Cs₃CePa₃Se₈ (R3̄m, #166)
functional: r2SCAN+rVV10
E_above_hull: 39 meV/atom
energy of cohesion: 4.94 eV per atom
electronic density of states at the Fermi level N(EF): 0.51 per eV per atom
unenhanced Sommerfeld coefficient γ: 17.8 mJ/(mol K²)
mass per unit volume: 5.88 g/cm3
heat of formation with spin-orbit effects included: -1.677 eV per atom

Ca₂HfPt₇As₃ (I4̄m2, #119)
functional: r²SCAN
E_above_hull: 5 meV/atom
energy of cohesion: 5.52 eV per atom
electronic density of states at the Fermi level N(EF): 0.29 per eV per atom
unenhanced Sommerfeld coefficient γ: 9.0 mJ/(mol K²)
mass per unit volume: 12.81 g/cm3
heat of formation with spin-orbit effects included: -0.961 eV per atom

Sr₃Mn₂IrO₉ (P3̄m1, #164)
functional: r2SCAN+U
E_above_hull: 27 meV/atom
electronic density of states at the Fermi level N(EF): 0.28 per eV per atom
unenhanced Sommerfeld coefficient γ: 10.1 mJ/(mol K²)
mass per unit volume: 6.54 g/cm3
heat of formation with spin-orbit effects included: -2.326 eV per atom

TiPt₂Al₄ (R3̄m, #166)
functional: PBEsol+DMFT
electronic specific heat coefficient Cel/T: 21.693 mJ/(mol K²)

Ca5ZnO6 (C2/m), element: Zn
functional: PBEsol, harmonic
upper bound over lower bound of the lowest phononic bandgap from DFT-PBEsol (taken as 1 without a gap): 1
harmonic ZPVE at the GGA-PBEsol level: 51.7 meV/atom
vibrational entropy at 298 K (PBEsol): 271 J/(mol K)
phonon band centre of the Zn sublattice (DFT-PBEsol): 96 1/cm
mean force constant of Zn (PBEsol): 57 N/m
one-dimensional root mean square displacement of zinc atoms at 0 K (PBEsol): 0.0593 Å

MoN (P6₃/mmc, #194)
functional: PBEsol+DMFT
electronic specific heat coefficient Cel/T: 1.934 mJ/(mol K²)

Cr (Im3̄m, #229), +6.75% shear, axes [001] and [110]
functional: PBEsol+DMFT
electronic specific heat coefficient Cel/T: 1.891 mJ/(mol K²)
lab value: unstrained Cr (bcc, Im-3m): Sommerfeld coefficient 1.4 mJ/(mol K²)

ScCmO₄ (P4/mmm, #123)
functional: r²SCAN
E_above_hull: 163 meV/atom
energy of cohesion: 6.16 eV per atom
electronic density of states at the Fermi level N(EF): 0.31 per eV per atom
unenhanced Sommerfeld coefficient γ: 0.89 ×10⁻⁴ k_B/K per atom
mass per unit volume: 8.43 g/cm3
total magnetic moment: 5 μB per formula unit

Au6ZnGa (P-1)
functional: r²SCAN
E_above_hull: 72 meV/atom
energy of cohesion: 3.17 eV per atom
electronic density of states at the Fermi level N(EF): 0.27 per eV per atom
unenhanced Sommerfeld coefficient γ: 5.04 mJ/(mol K²)
mass per unit volume: 15.32 g/cm3
heat of formation with spin-orbit effects included: -0.064 eV per atom

Ta₂MoSe₆ (C2/m, #12)
functional: r2SCAN+rVV10
E_above_hull: 50 meV/atom
energy of cohesion: 5.15 eV per atom
electronic density of states at the Fermi level N(EF): 0.29 per eV per atom
unenhanced Sommerfeld coefficient γ: 6.12 mJ/(mol K²)
mass per unit volume: 7.79 g/cm3
heat of formation with spin-orbit effects included: -0.830 eV per atom

LaGa₂P₃ (Amm2, #38)
functional: PET-MAD, harmonic, at constant volume, on a structure that the potential relaxed and DFT didn't
harmonic heat capacity at 298 K by a learned potential: 135.0 J/(mol K)

HfNi₄S₄ (I4̄2m, #121), -0.5% isotropic strain within the (110) plane
functional: PBEsol+DMFT
electronic specific heat coefficient Cel/T: 55.845 mJ/(mol K²)

NbIr2 (I41/amd), (001) surface, 6.0 Å film
functional: PBEsol+DMFT
electronic specific heat coefficient Cel/T: 7.725 mJ/(mol K²)

AlSiSe (R3̄m, #166)
functional: r2SCAN+rVV10
molar heat capacity at constant volume at 50 K: 15.0 J/(mol K)
molar heat capacity at constant volume at 100 K: 33.3 J/(mol K)
molar heat capacity at constant volume at 200 K: 55.2 J/(mol K)
molar heat capacity at constant volume at 298 K: 64.2 J/(mol K)
molar heat capacity at constant volume at 600 K: 72.0 J/(mol K)
molar heat capacity at constant volume at 1000 K: 73.8 J/(mol K)

Sc₂MgRh (Fm3̄m, #225)
functional: r²SCAN
E_above_hull: 85 meV/atom
energy of cohesion: 4.27 eV per atom
electronic density of states at the Fermi level N(EF): 0.79 per eV per atom
unenhanced Sommerfeld coefficient γ: 7.44 mJ/(mol K²)
mass per unit volume: 4.76 g/cm3

ScTiNi₄ (F4̄3m, #216)
functional: r²SCAN
E_above_hull: 78 meV/atom
energy of cohesion: 4.95 eV per atom
electronic density of states at the Fermi level N(EF): 0.84 per eV per atom
unenhanced Sommerfeld coefficient γ: 11.88 mJ/(mol K²)
mass per unit volume: 7.08 g/cm3

AgMnIn₄S₈ (R3m, #160)
functional: r²SCAN
50 K vibrational entropy: 59 J/(mol K)
100 K vibrational entropy: 162 J/(mol K)
200 K vibrational entropy: 337 J/(mol K)
298 K vibrational entropy: 462 J/(mol K)
600 K vibrational entropy: 696 J/(mol K)
1000 K vibrational entropy: 872 J/(mol K)

Eu₈In₃ (P1̄, #2)
functional: r²SCAN
E_above_hull: 0.0 meV/atom
energy of cohesion: 2.64 eV per atom
electronic density of states at the Fermi level N(EF): 0.68 per eV per atom
unenhanced Sommerfeld coefficient γ: 17.7 mJ/(mol K²)
mass per unit volume: 6.71 g/cm3

YNbSn (P4/nmm, #129)
functional: PBEsol+DMFT
electronic specific heat coefficient Cel/T: 10.440 mJ/(mol K²)

Tb₅SnTe₅ (Cm, #8), element: Te
functional: r2SCAN+rVV10, harmonic
upper-to-lower edge frequency ratio of the lowest phonon band gap (r2SCAN, 1 if no gap): 1.05
E_ZPE (r2SCAN): 19.3 meV/atom
vib. entropy (298 K, r2SCAN): 490 J/(mol K)
tellurium phonon band centre ωav (r2SCAN): 109 1/cm
tellurium mean force constant ⟨F⟩ calculated with r2SCAN: 98 N/m
RMS displacement of Te along one axis at 0 K (r2SCAN): 0.038 Å

Ca₃Ga₂ (C2/c, #15)
functional: r²SCAN
E_above_hull: 9 meV/atom
energy of cohesion: 2.84 eV per atom
electronic density of states at the Fermi level N(EF): 0.56 per eV per atom
unenhanced Sommerfeld coefficient γ: 6.65 mJ/(mol K²)
mass per unit volume: 3.18 g/cm3

Se₁₈Si₃₃Te₄₉ glass
functional: r2SCAN+rVV10
remark: a learned potential made the glass
vibrational entropy S_vib at 300 K: 4.75 k_B per atom
zero-point energy: 33.2 meV/atom

Ca₃Rh₄Si₄ (I4̄3m, #217)
functional: r²SCAN
E_above_hull: 13 meV/atom
energy of cohesion: 5.20 eV per atom
electronic density of states at the Fermi level N(EF): 0.36 per eV per atom
unenhanced Sommerfeld coefficient γ: 9.3 mJ/(mol K²)
mass per unit volume: 5.27 g/cm3

Sr₂Au₇Ga₁₂ (P3̄, #147)
functional: r²SCAN
E_above_hull: 45 meV/atom
energy of cohesion: 3.30 eV per atom
electronic density of states at the Fermi level N(EF): 0.33 per eV per atom
unenhanced Sommerfeld coefficient γ: 16.6 mJ/(mol K²)
mass per unit volume: 9.67 g/cm3
heat of formation with spin-orbit effects included: -0.390 eV per atom